Sn2SeTe (R-3m) by PBE → cell volume (hexagonal axes) 725.4 Å³, number of formula units Z 6, volume per atom 30.22 Å³
TiMoS3Se (P3m1) by LDA → cell volume 108.1 Å³, number of atoms in the cell 6
Sc2Sb2Se3Te3 (Imm2) by r2SCAN → cell volume 566.1 Å³, number of atoms in the cell 20, volume per atom 28.30 Å³
SbSi2TaO8 (I-4m2) by MACE-MPA-0 (machine-learned potential) → cell volume 279.2 Å³, number of formula units Z 2
Zr2Ga (I4/mcm) by r2SCAN → cell volume 244.1 Å³, number of atoms in the cell 12
Zr2AgSi (P4/mmm) by OFR2 → cell volume 72.65 Å³, number of atoms in the cell 4, volume per atom 18.16 Å³
ZnTe (P63/mmc) by r2SCAN → cell volume 94.76 Å³, number of atoms in the cell 4, volume per atom 23.69 Å³
NbPtSSe3 (P3m1) by PBEsol+D3(BJ)-ATM → cell volume (Z = 1) 115.4 Å³